First-principles data

crystal & space group & system & method & result \\
\hline
Ce2Ru2Sn & Cmmm & - & DFT (r2SCAN) & energy above the hull (EAH) 64 meV atom⁻¹; atomization energy per atom 5.32 eV per atom; density of states at the Fermi energy 0.70 per eV per atom; γ$_{bare}$ 8.20 mJ/(mol K²); density ρ 9.07 g/cm³; formation energy with SOC -0.561 eV per atom \\
Sc5PdIn4 & P4/mmm & - & PBEsol+DMFT & Sommerfeld coefficient 18.53 mJ/(mol K²) \\
MoGe$_2$ (0001) & P6$_2$22, hexagonal & film thickness 6.7 Å & PBEsol+DMFT & Sommerfeld coefficient 7.551 mJ/(mol K²) \\
Hf$_2$NbVN$_4$ & Cm, monoclinic & - & PBEsol+DMFT & Sommerfeld coefficient 7.616 mJ/(mol K²) \\